DFT results

Within DD-RSH-CAM, a Sb self-interstitial in schafarzikite-type MgSb2O4 (remark: further charges may be stable) is found to have an E(3+/1+) - E_VBM of 2.37 eV, an E_CBM - E(3+/1+) of 1.90 eV, an E(1+/0) - E_VBM of 2.56 eV, an E_CBM - E(1+/0) of 1.71 eV, an E(0/1-) - E_VBM of 3.21 eV and an E_CBM - E(0/1-) of 1.05 eV.

Zr10Co5Ir4CuSn2Bi8 (P-4) (temperature: 900, bands: hse06, carriers: electrons, doping: 19) was studied in AMSET without the carriers' screening of phonons (r2SCAN's bands fitted to HSE06's, with spin-orbit coupling), where its AMSET thermopower at n = 10¹⁹ cm⁻³ and T = 900 K equals -460 μV/K, its peak n-type thermoelectric power factor S²σ at 900 K from AMSET equals 12.8 μW/(cm K²), its AMSET power factor at 900 K and optimal electron doping along the most favourable axis equals 31.4 μW/(cm K²), its AMSET n-type PF_best/PF_worst at 900 K and the optimal doping for the best axis equals 8.9 and its peak n-type ZT at 900 K with an assumed lattice thermal conductivity equals 0.79.

Within r²SCAN, MoNiSi (Pnma) is found to have an E_form of -0.48 eV atom⁻¹.

Within r²SCAN, amorphous Fe68B16Ni10Mo4Si2 (remark: a learned potential made the glass) is found to have a ρ of 7.61 g/cm³.